Calculated properties

Boltzmann transport in two models of scattering (r²SCAN's bands fitted to HSE06's, with spin-orbit coupling) predicts that beta-BiI has a two-signed Seebeck coefficient at 600 K of -26 uV/K.